Simulation summary

Sc2SbTe (space group P-6m2)
functional: DFT-LDA
unit-cell volume (Z = 1): 97.14 Å³

RbCuO2 (space group P2_1/m)
functional: MACE-MPA-0 (machine-learned potential)
unit-cell volume (Z = 2): 160.6 Å³

Ag3Ni3TeO8 (space group C2/m)
functional: r2SCAN meta-GGA
unit-cell volume (Z = 2): 360.9 Å³

Y2MgZn (space group P4/mmm)
functional: r2SCAN meta-GGA
unit-cell volume: 100.7 Å³
number of formula units Z: 1
volume per atom: 25.17 Å³

CuAsO4 (space group C2/c)
functional: r2SCAN meta-GGA
unit-cell volume (24 atoms): 323.8 Å³

BaY2F8 (space group C2/m)
functional: r2SCAN meta-GGA
unit-cell volume: 308.0 Å³
number of atoms in the cell: 22

Hf2FeSi2 (space group C2/m)
functional: PET-OMat-S (machine-learned potential)
unit-cell volume: 312.9 Å³
number of atoms in the cell: 20

MgCd3S4 (space group P2_1/m)
functional: DFT (PBEsol)
unit-cell volume: 307.2 Å³
number of formula units Z: 2